Calculated properties

Task: estimate the r²SCAN result for cubic dicalcium silicide.
Answer: cell volume (Z = 4) 368.2 Å³

Task: estimate the r²SCAN result for rock salt yttrium nitride [Fm-3m].
Answer: conventional cell volume 117.3 Å³ and number of atoms in the cell 8

Task: estimate the r²SCAN result for tetragonal intermetallic CaPd6Bi [P4/mmm].
Answer: volume of the conventional unit cell (Z = 2) 274.4 Å³ and volume per atom 17.15 Å³

Q: What does GGA-PBEsol give for cubic intermetallic MgHf2Mo [Fm-3m]?
A: The cell volume V (Z = 4) is 301.4 Å³.

Task: estimate the GGA-PBEsol result for MnP-type PdSi [Pnma].
Answer: unit cell volume 116.3 Å³, number of atoms in the cell 8 and volume per atom 14.54 Å³

Task: estimate the HSE result for RbInBr6 [P1].
Answer: volume of the conventional unit cell (Z = 1) 359.5 Å³ and volume per atom 44.93 Å³

Q: What does PET-OMat-S (machine-learned potential) give for MgZnSSe [P3m1]?
A: The conventional cell volume (4 atoms) is 93.76 Å³ and the volume per atom is 23.44 Å³.

Task: estimate the HISS result for LaY2BiTe2 [C2/m].
Answer: unit cell volume 376.9 Å³, number of atoms in the cell 12 and volume per atom 31.41 Å³